Calculated properties

crystal  symmetry  functional  worst-axis resistivity scaling figure of merit ρ_0 × λ [×10⁻¹⁶ Ω m²]  current spin polarisation P [%]
HfFe6Al6  No. 71  r²SCAN  31.5  6